Calculated properties

YBiO3 [C2/c], at 600 K by r²SCAN => phonon frequency below which 50% of the heat is carried 47 cm-1, phonon frequency below which 90% of the heat is carried 229 cm-1